| Compound | Symmetry | Method | Result |
|---|---|---|---|
| SrMgPt | No. 129 | r2SCAN | volume of the unit cell (Z = 2) 147.2 Å³ |
| Al4SbP3 | No. 215 | AM05 | conventional cell volume 180.1 Å³; number of formula units Z 1 |
| Rb2SeBr6 | No. 139 | PET-OMat-S (machine-learned potential) | conventional cell volume (Z = 2) 646.0 Å³; volume per atom 35.89 Å³ |
| Zn2Mg2SeTe3 | R3m | PBEsol | cell volume V (hexagonal axes) 691.5 Å³; number of formula units Z 3; volume per atom 28.81 Å³ |
| TiPtSi | Pnma | PBEsol | unit-cell volume (Z = 4) 174.5 Å³; volume per atom 14.54 Å³ |
| CaNi5 | No. 63 | r2SCAN | conventional cell volume (24 atoms) 345.1 Å³ |
| CdSc8Hf3Zr4N16 | No. 160 | r2SCAN | cell volume V (hexagonal axes, Z = 3) 1123 Å³; volume per atom 11.70 Å³ |
| LaPt2GeGa | Pmm2 | PBEsol | volume of the conventional unit cell (10 atoms) 190.5 Å³ |
| Ta7Ir | No. 200 | r2SCAN | unit cell volume (8 atoms) 141.5 Å³ |
| CuHg2GaSe4 | No. 39 | PET-OMat-S (machine-learned potential) | unit cell volume (32 atoms) 842.3 Å³ |
| AgAuCdSiS4 | No. 82 | BLYP | conventional cell volume 392.6 Å³; number of formula units Z 2; volume per atom 24.54 Å³ |
| Sc4Au3 | No. 166 | r2SCAN | cell volume V (hexagonal axes) 447.7 Å³; number of formula units Z 3; volume per atom 21.32 Å³ |
| BaCo2ZrO6 | No. 123 | PBEsol | unit cell volume (10 atoms) 103.6 Å³ |
| Mg8AlO | No. 156 | r2SCAN | volume of the conventional unit cell (Z = 1) 190.4 Å³ |
| LiNbO3-type ZnGeO3 | No. 161 | PBEsol | unit cell volume (hexagonal axes, 30 atoms) 287.4 Å³ |
| Be3CoSe4 | No. 215 | r2SCAN | unit-cell volume (8 atoms) 146.7 Å³ |